Formula & Symmetry & System & Method & Remark & Result & experimental value \\
\hline
B$_{4}$CrFe$_{2}$ & Immm, no. 71 & - & r2SCAN meta-GGA & - & calculated energy band gap 0.00 eV & - \\
BiInPd$_{6}$ & P4/mmm, no. 123 & - & r2SCAN meta-GGA & - & ρλ product along the least favorable axis 46.5 ×10⁻¹⁶ Ω m² & - \\
Fe$_{3}$Na$_{3}$O$_{16}$P$_{4}$ & C2/c, no. 15 & - & r²SCAN+U & - & mean atoms-in-molecules (AIM) basin volume for Na 9.4 Å³; mean atoms-in-molecules (AIM) basin volume for Fe 7.6 Å³; mean atoms-in-molecules (AIM) basin volume for P 2.8 Å³; mean atoms-in-molecules (AIM) basin volume for O 15.7 Å³ & - \\
Li8Sb2Po & Immm & - & r2SCAN meta-GGA & - & n-type DOS effective mass 0.56 mₑ; electron effective density of states (Nc) at 300 K 1.1e+19 cm⁻³; energy offset of the second conduction band from the first 0.93 eV; valence-band hole effective mass 0.48 mₑ; m$_{dh}$* 1.6 mₑ; N$_{v}$ at 300 K 5e+19 cm⁻³ & - \\
botallackite (ClCu$_{2}$H$_{3}$O$_{3}$) & - & T = 300 K & r²SCAN+rVV10 & - & 3rd-order/2nd-order force ratio in percent for thermal displacements with classical statistics 20 & - \\
NbVO5 & P4/nmm & (100) surface, 16.9 Å film & DFT-LDA & doubtful: it includes the strain energy of another functional's geometry & surface energy σ 0.88 J/m2 & - \\
4H-Ge & P63/mmc & (0001) surface, ending in Ge over Ge, pattern: 2 of 2 that end so, from the bulk band edges & HSE06 hybrid DFT & - & conduction band minimum below the vacuum level 4.26 eV & Ge (diamond, Fd-3m): surface electron affinity = 4.13 eV (298 K) \\
K3InSb2 & Ibam & 121Sb Mössbauer spectrum & r²SCAN+rVV10 & - & isomer shift (IS) at the Sb site relative to InSb 0.46 mm/s; Sb quadrupole coupling constant 11.12 mm/s; electric field gradient (EFG) V$_{zz}$ at antimony nuclei -25.4 ×10²¹ V/m²; EFG asymmetry (Sb) 0.14 & - \\
F$_{4}$Rh & Fdd2, no. 43 & T = 600 K & r2SCAN meta-GGA & - & 3rd-order/2nd-order force ratio in percent for thermal displacements with classical statistics 25; percentage contribution of four-phonon processes to the scattering of heat-carrying phonons 21; percentage contribution of tunneling to thermal conductivity 12 & - \\
Br$_{2}$CsRe$_{3}$Se$_{4}$ & P2$_{1}$/c, no. 14 & - & r²SCAN+rVV10 & - & E$_{f}$ -0.83 eV per atom & - \\
Cu2AgGa & Pmmn & - & r2SCAN meta-GGA & - & ρλ product along the least favorable axis 10.7 ×10⁻¹⁶ Ω m² & - \\
Ag on 4H-SiC(0001) & - & - & r2SCAN meta-GGA & - & interfacial energy γ 2.15 J/m2 & - \\